Simulation summary

[HSE06] Mg3(BO3)2 in Pnnm: magnetic moment = 0.00 μB per formula unit
[r²SCAN+rVV10] Cs7MgTe5F23 in P-1, triclinic: net magnetic moment = 0.00 μB per formula unit
[r2SCAN] LiCu(BF4)F2 in C2/m, monoclinic (remark: the magnetic order is undecided): total magnetic moment per formula unit = 1.00 μB
[r²SCAN+rVV10] Cs3Tl7Bi4 in Immm, orthorhombic: net moment = 0.00 μB/formula unit
[r2SCAN] Ba3CaGeN4 in P212121, orthorhombic: net magnetic moment = 0.00 μB per formula unit
[r²SCAN+rVV10] AlTa2O6 in P42/mnm, tetragonal: net moment m per formula unit = 0.00 μB
[r2SCAN] Ti4CuGa5 in P4/m: total magnetic moment = 0.00 μB/formula unit
[r²SCAN+U] Ba2MnF6 in P-3m1: total spin moment = 0.00 μB per formula unit